Calculated properties

According to PET-OMat-S (machine-learned potential), rhombohedral ordered InP$_{0.2}$As$_{0.8}$ (R3m, No. 160) has a volume of the unit cell (hexagonal axes, 30 atoms) of 870.3 Å³ and a volume per atom of 29.01 Å³.

According to DFT (PBEsol), In3Ga2P3As2 (Imm2) has a volume of the unit cell of 484.5 Å³, a number of formula units Z of 2 and a volume per atom of 24.22 Å³.

According to r2SCAN meta-GGA, orthorhombic Sc$_3$Co$_2$Si$_2$ (Pbcm, No. 57) has a volume of the unit cell (28 atoms) of 449.7 Å³.

According to optB88-vdW, NiTaP2 (P63/mmc) has a volume of the unit cell (Z = 2) of 115.3 Å³.

At the SG4 level, Zr3TaGe2 (P-3m1) shows a volume of the unit cell of 110.4 Å³, a number of atoms in the cell of 6 and a volume per atom of 18.40 Å³.

At the r2SCAN meta-GGA level, rhombohedral LuGaSe$_2$ (R-3m, No. 166) shows a volume of the unit cell (hexagonal axes, Z = 3) of 306.8 Å³ and a volume per atom of 25.56 Å³.

According to PET-OMat-S (machine-learned potential), FeCo2Pt (I-4m2) has a volume of the unit cell of 99.34 Å³ and a number of formula units Z of 2.

According to r2SCAN meta-GGA, monoclinic TiMoSi$_2$ (P2$_1$/m, No. 11) has a volume of the unit cell (Z = 2) of 115.0 Å³.

At the HSE06 hybrid DFT level, tetragonal K$_2$MgGeTe$_4$ (I-42m, No. 121) shows a volume of the unit cell of 541.6 Å³ and a number of atoms in the cell of 16.

At the SCAN level, alpha-TiAu shows a volume of the unit cell of 66.16 Å³ and a number of formula units Z of 2.

At the r2SCAN meta-GGA level, triclinic BaZnP$_2$O$_7$ (P-1, No. 2) shows a volume of the unit cell (Z = 2) of 288.4 Å³.

According to r2SCAN meta-GGA, BaMn3O6 (C2/m) has a volume of the unit cell of 459.6 Å³ and a number of formula units Z of 4.

According to revTPSS, zinc-blende ScN has a volume of the unit cell (Z = 4) of 117.7 Å³.

At the r2SCAN meta-GGA level, tetragonal Ba$_2$Sr$_4$Bi$_3$O$_2$ (I4/mmm, No. 139) shows a volume of the unit cell of 725.2 Å³ and a number of atoms in the cell of 22.

According to HSE06 hybrid DFT, rhombohedral Sc$_2$NS (R-3m, No. 166) has a volume of the unit cell (hexagonal axes) of 170.2 Å³ and a number of formula units Z of 3.

At the AM05 level, SrSc2O4 (P21/m) shows a volume of the unit cell (Z = 2) of 191.9 Å³.